Simulation summary

DFT-PBE predicts that zinc metagermanate (C2/m) has a unit-cell volume (20 atoms) of 235.2 Å³.
DFT-r2SCAN predicts that C3Si2 (I41/amd) has a unit-cell volume of 186.9 Å³ and a number of atoms in the cell of 20.
mBEEF gives Au2Bi2CsRb3 (Pm) a unit-cell volume of 342.2 Å³ and a number of formula units Z of 1.
SevenNet-l3i5 (machine-learned potential) gives TaW (Cmmm) a unit-cell volume (4 atoms) of 68.40 Å³ and a volume per atom of 17.10 Å³.
LAK predicts that Cu2Pt3Sr (P6/mmm) has a unit-cell volume (Z = 1) of 109.4 Å³ and a volume per atom of 18.23 Å³.
DFT-PBEsol predicts that LaSc3As4Te4 (Pm) has a unit-cell volume (Z = 1) of 277.5 Å³.
HISS gives CoTa5W4 (P4/mmm) a unit-cell volume (Z = 1) of 162.2 Å³ and a volume per atom of 16.22 Å³.
DFT (LDA) predicts that Al3N4Sc (Pm-3m) has a unit-cell volume of 71.46 Å³ and a number of formula units Z of 1.